| compound | space group | theory | n(E ⊥ c) at 589 nm | refractive index n in the crystallographic c direction at λ = 589 nm |
|---|---|---|---|---|
| Cs2CaCuCl6 | I4/mmm | r²SCAN+rVV10 shifted to the HSE06 gap | 1.80 | 1.84 |